Q: What does r²SCAN give for intermetallic Ba2In6Ga3 (space group #189)?
A: The CIELAB lightness L* is 84, the a* is 0.00, the CIELAB b* is -2 and the C* value in CIELAB color space is 2.

Q: What does r²SCAN give for double perovskite strontium yttrium niobate?
A: The Raman shift Δν̃ of the most intense peak is 780 cm^-1, the percentage of the total Raman spectral area in the strongest line is 29, the Raman efficiency of the strongest peak is 95 ×10⁻⁹ per cm per sr, the Raman scattering efficiency integrated over the whole spectrum is 330 ×10⁻⁹ per cm per sr and the orientationally averaged clamped-ion permittivity is 4.23.

Task: estimate the r²SCAN result for YScZr2P4 (space group P2/m).
Answer: Zr–P nearest-neighbor distance 2.64 Å, Sc–P nearest-neighbor distance 2.70 Å and Y–P nearest-neighbor distance 2.75 Å

Task: estimate the r²SCAN result for intermetallic Ca2Au3Ga2 (space group #12).
Answer: atomic volume 20.9 Å³/atom

Task: estimate the r2SCAN+rVV10 with HSE06 band edges result for Fm-3m NaF(100) on Fm-3m ZrO2(111).
Answer: valence band offset Ev(NaF) − Ev(ZrO2) -2.32 eV and conduction band offset Ec(NaF) − Ec(ZrO2) 1.52 eV

Task: estimate the r²SCAN result for cryolite-type Na3CuF6 (space group P21/c).
Answer: electron DOS mass mde 12 m_0, effective DOS Nc (T = 300 K) 1e+21 cm⁻³, energy distance to the next-lowest conduction band with the same spin orientation 0.00 eV, energy separation to the opposite-spin conduction band minimum 4.98 eV, valence-band density-of-states effective mass 27 m_0 and effective density of states at the valence band edge at room temperature 3.5e+21 cm⁻³

Q: What does r²SCAN give for intermetallic YIrAl5 (space group #123)?
A: The enthalpy of formation is -0.69 eV atom⁻¹.

Task: estimate the r²SCAN result for VSb4S8 (space group #119).
Answer: enthalpy of formation -0.38 eV atom⁻¹

Task: estimate the PET-OMat-S (machine-learned potential) result for MnCoC2 (space group Pm).
Answer: bulk elastic modulus 201 GPa

Task: estimate the LAK result for NiCo2Ge2 (nickel cobalt germanide) (space group #127) (at 5 GPa).
Answer: near-Fermi-level density of states (DOS, window half-width ≈ 0.2 eV) 0.655 states/eV per atom

Q: What does r2SCAN+rVV10 give for K2Cu2UTe4 (potassium copper uranium telluride) (space group #12)?
A: The maximum local spin magnetic moment μ_spin within a sphere is 2.27 Bohr magnetons.

Task: estimate the r²SCAN result for the (10-10) facet of Pb3Cd2O8 (lead cadmium oxide) (space group #186).
Answer: surface ionisation energy 6.56 eV

Q: What does LDA give for K2CdSiO4 (space group #82)?
A: The calculated min. direct gap is 3.261 eV.

Q: What does r2SCAN with spin–orbit coupling give for Ca5CrN5 (calcium chromium nitride) (space group #12)?
A: The magnitude of the valence-band spin splitting is 0.00 meV, the linear spin-splitting coefficient for holes is 0.00 eV Å, the conduction band spin-splitting energy is 0.00 meV and the linear spin-splitting coefficient of the conduction band is 0.00 eV Å.

Q: What does LDA give for ordered WGe0.75Si1.25 (space group #8) (+2.4% equibiaxial strain in (010))?
A: The near-Fermi-level density of states (DOS, window half-width ≈ 0.4 eV) is 0.210 states/eV per atom.

Q: What does r²SCAN give for intermetallic MgPd8Al2 (space group #71)?
A: The unscreened plasma energy of the conduction electrons is 4.10 eV, the minimum unscreened plasma energy over polarizations is 3.70 eV, the localized surface plasmon resonance quality factor −ε1/ε2 at 633 nm is 0.29, the solar energy absorption of an opaque layer is 36 %, the visible light transmittance of a 10 nm film is 24 % and the hyperbolic spectral bandwidth Δ(ħω) is 0.00 eV.

Task: estimate the r2SCAN+rVV10 result for a-Sb20Se80 (remark: a learned potential made the glass).
Answer: mass density 4.779 g/cc, CN_avg 2.30 and formation energy -0.0289 eV atom⁻¹

Task: estimate the HSE06 result for Cs2SrYbAs2 (cesium strontium ytterbium arsenide) (space group #115).
Answer: calculated lowest direct bandgap 1.62 eV, bandgap calculated with spin–orbit coupling (SOC) 1.01 eV and calculated lowest direct bandgap including spin-orbit interaction 1.05 eV

Task: estimate the r2SCAN+rVV10 result for LiPaUSe4 (lithium protactinium uranium selenide) (space group #74).
Answer: average atomic basin volume of lithium from Bader analysis 4.3 Å^3, average atomic basin volume of protactinium from Bader analysis 21.6 Å^3, average atomic basin volume of uranium from Bader analysis 22.3 Å^3 and average atomic basin volume of selenium from Bader analysis 39.4 Å^3

Task: estimate the r2SCAN+rVV10 result for rhombohedral PdCoO2(0001)/tetragonal CdAs2(110).
Answer: shortest interatomic distance across the interface 2.32 Å and interfacial dipole energy 0.89 eV

Q: What does r²SCAN give for intermetallic Ca2Ni3Al9 (space group #63)?
A: The occupation n_3d per Ni atom is 8.9, the occupied Ni 3d band center relative to the Fermi level is -2.40 eV, the occupation n_3p per Al atom is 2.4 and the occupied Al 3p band center relative to the Fermi level is -3.47 eV.

Task: estimate the r²SCAN result for Ta27Se8S4 (space group #12).
Answer: enthalpy of formation -0.53 eV atom⁻¹

Q: What does r²SCAN give for La3RuPd2 (space group Cmmm)?
A: The Drude plasma energy ħΩ_p is 3.51 eV, the root-mean-square Fermi velocity is 4.44 ×10⁵ m/s, the figure of merit ρ0λ is 18.9 ×10⁻¹⁶ Ω m², the minimum unscreened plasma frequency is 3.28 eV, the maximum plasma frequency is 3.71 eV and the electrical resistivity times electron mean free path (ρ·λ) for transport along the best axis is 17.1 ×10⁻¹⁶ Ω m².

Q: What does r²SCAN give for Dy2AuAl6Si4 (space group R-3m)?
A: The avg. Im ε_inter for λ from 800 to 2500 nm is 16.

Task: estimate the r²SCAN result for Ti5VSb2 (titanium vanadium antimonide) (space group #115) (remark: With all its spins parallel, the crystal lies 36 meV per spin above this order in r2SCAN, which is far less than in the model. So its spins don't follow the model, and none of these values can be relied on).
Answer: Néel temperature TN 326 K, mean-field ordering temperature 427 K, Weiss temperature θW -169 K, width of the magnon spectrum 109 meV, spin-wave velocity vsw (maximum) 39 km/s and smallest spin wave velocity 27 km/s

Task: estimate the r2SCAN+U result for ZnCr(BO3)2 (space group R-3).
Answer: m(Cr) 1.82 Bohr magnetons

Q: What does r2SCAN+rVV10 give for RaAsS3 (space group #14)?
A: The energy above the hull (EAH) is 1 meV/atom, the cohesion energy is 3.94 eV atom⁻¹, the ρ is 4.65 g/cc and the spin-orbit-corrected formation energy per atom is -1.141 eV atom⁻¹.

Q: What does r2SCAN+rVV10 with HSE06 band edges give for Ca-terminated CaZrO3(010) with a Rh(001) overlayer?
A: The electron injection barrier is 2.51 eV.

Task: estimate the r²SCAN result for ZrNb2B4 (zirconium niobium boride) (space group #71).
Answer: modulus of rigidity 218 GPa, modulus of elasticity in tension 512 GPa, Poisson's ratio ν 0.17, ρ 6.96 g/cc, bulk modulus 262 GPa and universal anisotropy factor AU 0.11

Task: estimate the HSE06 result for Pb2O3 (space group P21/c).
Answer: smallest vertical energy difference, up to 5 eV, between the electron band and the next band near the conduction band edge in HSE06 0.87 eV

Task: estimate the r²SCAN result for UIr2Si2 (space group P4/nmm).
Answer: magnitude of the U spin magnetic moment with spin-orbit coupling 1.92 Bohr magnetons

Task: estimate the r²SCAN result for intermetallic Sc6CoPt5 (space group #65).
Answer: calculated energy gap 0.00 eV